Computed values

At the PBEsol level, Cs3KAg2As2 (space group Pm, monoclinic) shows a cell volume of 270.2 Å³ and a number of formula units Z of 1.
According to MACE-MPA-0 (machine-learned potential), K5AuO2Te (space group P4/mmm) has a cell volume of 276.7 Å³ and a number of formula units Z of 1.
At the r2SCAN level, Ti3Nb3Al2C4 (space group P3m1, trigonal) shows a cell volume (Z = 1) of 157.0 Å³ and a volume per atom of 13.08 Å³.
According to PBEsol, Mn2BiSb3 (space group Fmm2) has a cell volume (Z = 4) of 496.6 Å³.
According to RPBE, Ru11Pt (space group Pmm2, orthorhombic) has a cell volume (Z = 1) of 169.4 Å³.
At the PBEsol level, ScAsTe (space group Pnma, orthorhombic) shows a cell volume (Z = 4) of 258.5 Å³.
According to PET-OMat-S (machine-learned potential), CrFe4Ni (space group F-43m, cubic) has a cell volume of 280.9 Å³, a number of formula units Z of 4 and a volume per atom of 11.70 Å³.
At the r2SCAN level, CeRuIn (space group C2/m, monoclinic) shows a cell volume (12 atoms) of 271.9 Å³.